At the HSE06 level, rutile palladium dioxide shows a cell volume of 62.22 Å³, a number of atoms in the cell of 6 and a volume per atom of 10.37 Å³.
According to r²SCAN, cubic LiSiB in F-43m has a unit cell volume (12 atoms) of 133.7 Å³.
At the r²SCAN level, orthorhombic Ca2DyPd3 in Cmmm shows a volume of the unit cell (24 atoms) of 516.2 Å³.
At the r2SCAN+rVV10 level, monoclinic In2HSe3I in Cm shows a cell volume (28 atoms) of 799.7 Å³.
According to rVV10, rhombohedral InBi2Se4 in R-3m has a conventional cell volume (hexagonal axes) of 610.8 Å³ and a number of atoms in the cell of 21.
At the LDA level, CsHgInF6 in P312 shows a unit-cell volume (Z = 1) of 181.6 Å³.
At the r²SCAN level, hexagonal Eu3F7 in P63/m shows a unit-cell volume (20 atoms) of 337.8 Å³.
According to PBE, tetragonal BaLaScO4 in I4mm has a cell volume of 220.5 Å³ and a number of formula units Z of 2.
According to r2SCAN-L, cubic Ba2LuAsO6 in Fm-3m has a volume of the conventional unit cell (40 atoms) of 542.9 Å³ and a volume per atom of 13.57 Å³.
According to PBEsol, YBiSc8Ga2N12 in C2/m has a cell volume (48 atoms) of 559.1 Å³.
At the MACE-MPA-0 (machine-learned potential) level, monoclinic BaSi4O9 in C2 shows a volume of the conventional unit cell (Z = 2) of 329.2 Å³.
According to r²SCAN, hexagonal HfCuGa in P63/mmc has a cell volume (Z = 2) of 95.82 Å³.
According to PET-OMat-S (machine-learned potential), tetragonal Ga2AlSb3 in I-4m2 has a unit cell volume (12 atoms) of 361.1 Å³.
At the PET-OMat-S (machine-learned potential) level, tetragonal Mg4RuAg3 in P4/mmm shows a conventional cell volume of 141.9 Å³ and a number of atoms in the cell of 8.
According to r2SCAN+rVV10, Li5NBr2 in P4/mmm has a volume of the conventional unit cell of 158.6 Å³, a number of atoms in the cell of 8 and a volume per atom of 19.83 Å³.
At the HSE06 level, monoclinic VBiO5 in C2/c shows a unit cell volume of 440.3 Å³ and a number of atoms in the cell of 28.